DFT results

In3GaO6 (R-3, #148) by Boltzmann equation in r2SCAN => proportion of κL due to wave-like phonon tunnelling at 300 K (Boltzmann equation, r2SCAN) 5.28 %, max-to-min anisotropy ratio of the phonon thermal conductivity at 300 K from r²SCAN BTE calculations 1.19, smallest eigenvalue of the κL tensor at 300 K (r2SCAN-BTE) 10.46 W/mK, r2SCAN BTE mode-averaged phonon linewidth normalized by frequency at 300 K 1.96 %, average κL at 300 K (BTE, r2SCAN) 11.80 W/mK, direction-averaged κL (r2SCAN, 300 K, 20 nm grains) 3.41 W/mK